First-principles data

Crystal; Space group; Functional; Remark; ΔEf [eV per atom]; measured
Co2NiRh; I-4m2; r²SCAN; -; -0.01; -
alpha-BeCl2; Ibam; r²SCAN; -; -1.64; formation enthalpy -490.8 kJ/mol (orthorhombic, 298 K)
MgNi4O5(O2)2; P2/c; r²SCAN+U; -; -0.93; -
YNpAs2; P4/mmm; r²SCAN; -; -1.63; -
Be2PH; Pm; r²SCAN+rVV10; -; -0.23; -
LiAgTe; Cmme; PBEsol; -; -0.42; -
Zr6CoIn2; P-62m; BEEF-vdW; -; -0.24; -
IrPTe; P2_13; r²SCAN; -; -0.58; -
UCo4Ga; F-43m; PET-OMat-S (machine-learned potential); -; -0.20; -
Sc2MnAl3; R-3m; r²SCAN; -; -0.50; -
TlIn2PuI6; R3; r²SCAN+U; -; -0.94; -
K3SmF6; P21/c; r²SCAN; -; -3.54; -
monoclinic boron trisulfide; P2_1/c; revPBE; it relaxed far from the starting structure; -0.45; formation enthalpy -252.3 kJ/mol (monoclinic, 298 K)
HfTa4Nb5; P4/mmm; r²SCAN; -; 0.03; -
Sr8PtAu2N; P2/m; r²SCAN; -; -0.60; -
C8H6Br2Cl2CuN4; P21/c; r²SCAN+rVV10; -; -0.06; -